Computed values

According to r2SCAN+rVV10, LaAuO (space group No. 129) has a unit cell volume of 121.8 Å³ and a number of atoms in the cell of 6. At the PBE level, Li2PtC2 (space group No. 164) shows a unit cell volume (Z = 1) of 68.13 Å³ and a volume per atom of 13.63 Å³. At the r2SCAN level, Sc2Ag2Cu2CdIn (space group No. 115) shows a unit cell volume of 140.8 Å³ and a number of atoms in the cell of 8. At the SevenNet-l3i5 (machine-learned potential) level, CuTiO2 (space group No. 166) shows a unit cell volume (hexagonal axes, 12 atoms) of 141.0 Å³. At the PBEsol level, SrGa4 (space group No. 69) shows a unit cell volume (20 atoms) of 411.1 Å³. According to PBE, Mg2GeSiN4 (space group No. 7) has a unit cell volume of 182.9 Å³ and a number of atoms in the cell of 16. According to HSE06, CaIn2O4 (space group Cm) has a unit cell volume (14 atoms) of 193.2 Å³. According to PBEsol+U+D3(BJ), Na2Li4UO6 (space group P-3m1) has a unit cell volume of 162.5 Å³ and a number of atoms in the cell of 13. At the r2SCAN+U level, ErVO3 (space group No. 62) shows a unit cell volume of 219.8 Å³ and a number of atoms in the cell of 20. According to MS-B86bl, Cu3GaS4 (space group No. 121) has a unit cell volume (16 atoms) of 292.0 Å³. At the r2SCAN level, La2AgAuIn4 (space group Amm2) shows a unit cell volume of 398.6 Å³, a number of formula units Z of 2 and a volume per atom of 24.91 Å³. At the PET-OMAD-S (machine-learned potential) level, Hg4Mg2SeTe5 (space group Cm) shows a unit cell volume (24 atoms) of 792.6 Å³.